Calculated properties

crystal, symmetry, theory, result
Ca4Cu3Zn, Pmm2, r²SCAN, C44 23.3 GPa; C55 22.8 GPa; C66 22.4 GPa
O12W2Y5, C2/m, r²SCAN+U, C11 303 GPa; C12 103 GPa; C13 126 GPa; C22 323 GPa; C23 90.7 GPa; C33 293 GPa
C6H6CuIN2O, P21/c, r²SCAN+rVV10, C46 -1.1 GPa
O5SiZn2, Imm2, r²SCAN, C11 147 GPa; C12 97.8 GPa; C13 71.1 GPa; C22 190 GPa; C23 60.3 GPa; C33 137 GPa
Ge3NTi5, P63/mcm, r²SCAN, C11 323 GPa; C12 96.2 GPa; C13 73.6 GPa; C33 307 GPa; C44 105 GPa
Ag6Ge2O7, P21, r²SCAN, C11 84.8 GPa; C12 59.7 GPa; C13 57.8 GPa; C22 87.0 GPa; C23 66.2 GPa; C33 79.8 GPa
AgMg2Pd, P4/mmm, r²SCAN, C11 145 GPa; C12 36.1 GPa; C13 78.6 GPa; C33 98.8 GPa; C44 56.8 GPa; C66 16.8 GPa
CdLa4Ru, F-43m, r²SCAN, C11 69.3 GPa; C12 39.3 GPa; C44 15.4 GPa
Mg2Cu9In, R-3m, r²SCAN, C11 162 GPa; C12 97.4 GPa; C13 82.1 GPa; C33 178 GPa; C44 26.2 GPa; C14 8.6 GPa
Fe4P12Sm, Im-3, r²SCAN, C11 347 GPa; C12 75.2 GPa; C44 124 GPa
N3PSr2, Cmce, r²SCAN, C44 41.7 GPa; C55 83.3 GPa; C66 44.0 GPa
Cl3KMn, Pnma, r²SCAN+U, C11 54.4 GPa; C12 24.5 GPa; C13 25.7 GPa; C22 55.3 GPa; C23 24.7 GPa; C33 46.5 GPa
ZrGe, Fm-3m, r²SCAN, C11 265 GPa; C12 41.6 GPa; C44 30.6 GPa
CrCuGeS4, Imma, r²SCAN, C11 164 GPa; C12 45.2 GPa; C13 69.2 GPa; C22 173 GPa; C23 72.9 GPa; C33 147 GPa
Cu2MgSiSe2S2, Fmm2, r²SCAN, C11 122 GPa; C12 43.0 GPa; C13 62.5 GPa; C22 123 GPa; C23 55.7 GPa; C33 91.4 GPa
O12Ta2Y5, C2/m, r²SCAN, C11 286 GPa; C12 101 GPa; C13 120 GPa; C22 299 GPa; C23 97.6 GPa; C33 260 GPa